DFT results

| formula | space group | theory | distance to the convex hull [meV/atom] | density [g cm⁻³] |
|---|---|---|---|---|
| triclinic Cr(SO4)F | P-1 | r2SCAN+U | 0.0 | 3.39 |